crystal; space group; theory; unit cell volume [Å³]; number of atoms in the cell
ZnSn2PbSe3S; Cm, monoclinic; r2SCAN+rVV10+SOC; 435.4; 16